Task: estimate the LDA result for Hf2Ca2S3O3 in #42 (remark: doubtful: it includes the strain energy of another functional's geometry).
Answer: formation energy -2.88 eV/atom